Simulation summary

Crystal	Symmetry	System	Functional	Remark	Result
Zn7Ba3O10	Cmc21	-	DFT (r2SCAN)	-	average volume per atom 13.7 Å3/atom
RhAg2RbF6	R-3	-	SCAN+rVV10	doubtful: it includes the strain energy of another functional's geometry	formation energy per atom -1.83 eV per atom
ZnRuY2C	P4/mmm	-	r²SCAN+SOC	-	electronic density of states near the Fermi level (within about 0.4 eV) 0.335 states/eV per atom
PtPb2O6	Pnnm	-	DFT (r2SCAN)	-	average volume per atom 13.9 Å3/atom
AgTe3	Im-3m	-	r²SCAN+rVV10	-	single-axis rms displacement u_rms (Ag, 298 K) 0.159 Å; single-axis rms displacement u_rms (Te, 298 K) 0.119 Å
Zr2FeNiSb2	R3m	-	DFT (r2SCAN)	-	average volume per atom 18.9 Å3/atom
Pu2Cs3Br9	P-3m1	-	r²SCAN+U	-	ΔE_hull 24 meV per atom; ρ_calc 4.74 g/cm^3
ScAs3S6	P-1	-	r²SCAN+rVV10	-	average volume per atom 25.7 Å3/atom
amorphous La58Si42 oxynitride with 10% N	-	-	a learned potential	-	volumetric mass density 4.987 g/cm^3; atomic density 66.843 atoms/nm³; mean cation co-ordination number 5.898
AuZnSb	P63mc	-3% biaxial strain in the (0001) plane	DFT (PBEsol)	doubtful	energy difference ΔE with respect to the unstrained lattice 8.579 meV per atom
amorphous Ge13Si12Se75	-	-	hybrid DFT (HSE06)	a learned potential made the glass	calculated Eg excluding tail states 2.469 eV
Zn2Ir2Th	P4/mmm	-	DFT (r2SCAN)	-	volume-normalized absorption cross section of a small nanosphere in water (400–700 nm) 14 μm²/μm³; volume-normalized absorption cross section of a small nanosphere in water (700–1350 nm) 4.7 μm²/μm³
VMg4O5	I4/m	-	r²SCAN+U	-	calculated electronic band gap 2.55 eV
Ga6Sc	P4/nbm	-	DFT (r2SCAN)	-	spectral width of the hyperbolic regime 0.00 eV; mean imaginary dielectric constant ε₂ due to interband transitions at wavelengths of 800 to 2500 nm 48
MnPmO3	Pnma	-	r²SCAN+U	-	electric field gradient (EFG) Vzz at manganese nuclei -0.77 ×10²¹ V/m²; quadrupole asymmetry parameter for manganese 0.23; magnitude of e²qQ/h at the Mn site 6.15 MHz; highest NQR transition frequency for Mn 1.83 MHz
WZn3PrN5	P63mc	-	DFT (r2SCAN)	-	average volume per atom 15.2 Å3/atom